{"compound": "Ca2La4SrBaO10", "space_group": "#97", "method": "r2SCAN+D3(BJ)-ATM", "atomic volume [A^3/atom]": 16}
{"compound": "TaLu2YO7", "space_group": "#63", "method": "MACE-MPA-0 (machine-learned potential)", "atomic volume [A^3/atom]": 13}